## rock-salt RbF
DFT-PBEsol results
mean linear thermal expansion coefficient at 300 K: 33.52 10⁻⁶/K
mean Grüneisen parameter at 300 K: 1.639
heat capacity at constant pressure at 300 K: 50.46 J/(mol K)
entropy at 298.15 K: 80.34 J/(mol K)
experiment: linear thermal expansion coefficient 27 10⁻⁶/K (rock-salt), Grüneisen parameter 1.43, heat capacity 50.67 J/(mol K) (rock-salt, 298 K), standard entropy 72.8 J/(mol K) (298.15 K)

## antifluorite Li$_{2}$S [Fm$\bar{3}$m]
DFT-PBE results
lowest optical phonon at the zone centre (negative if imaginary): 319.2 cm⁻¹
mean linear thermal expansion coefficient at 300 K: 23.55 10⁻⁶/K
mean Grüneisen parameter at 300 K: 1.274
heat capacity at constant pressure at 300 K: 64.80 J/(mol K)
entropy at 298.15 K: 60.87 J/(mol K)
experiment: standard entropy 15 cal/(mol K) (298 K)

## SnIr2Se3 [Pm], element: Sn
a learned potential, harmonic, on a structure that the potential relaxed and DFT didn't results
ratio of the lowest phonon gap's upper edge to its lower (1 if there is no gap) by a learned potential: 1
zero-point energy by a learned potential: 32.1 meV per atom
vibrational entropy at 298 K by a learned potential: 194.4 J/(mol K)
mean frequency of Sn's vibrations by a learned potential: 158 cm⁻¹
root-mean-square displacement of Sn along one axis at 298 K by a learned potential: 0.070 Å

## ZnAuPm$_{2}$ [P4/mmm]
PBEsol, harmonic, at constant volume results
harmonic heat capacity at 298 K by PBEsol: 98.0 J/(mol K)